Simulation summary

monoclinic K2 O6 Ti1 U1 (C2/m, #12) by r²SCAN => net magnetic moment 0.00 μB per atom
tetragonal ordered Cd0.5Hg0.5S (P-4m2, #115) by LDA => volume 24.3 Å³ per atom
trigonal C1 Mo1 Nb1 Si1 (P3m1, #156) by GGA-PBEsol => resistivity at 300 K 81.1 μΩ cm
NaCdP (P63mc) by r2SCAN+rVV10 => formation energy -0.41 eV per atom